{"formula": "trigonal MgMo2N4Zn", "sg": "P-3m1", "case": "nitrogen-site carbon (C_N) (next to 3 Mg and 3 Mo), 1-in-16 replacement", "xc": "r²SCAN", "energy of substitution [eV]": 2.59}
{"formula": "tausonite (O3SrTi)", "case": "oxygen-site selenium (Se_O), 1-in-24 replacement", "xc": "SCAN+rVV10", "remark": "doubtful: it includes the strain energy of another functional's geometry", "energy of substitution [eV]": 6.75}
{"formula": "tetragonal AgSc5Se8", "sg": "I-4m2", "case": "scandium-site lutetium (Lu_Sc) (4-fold site), 1-in-10 replacement", "xc": "PET-OMAD-S+D3(BJ) (machine-learned potential)", "energy of substitution [eV]": 0.18}
{"formula": "trigonal MgPb2Se3", "sg": "P-3m1", "case": "selenium-site bismuth (Bi_Se) (next to 6 Pb), 1-in-12 replacement", "xc": "PBEsol", "energy of substitution [eV]": 2.23}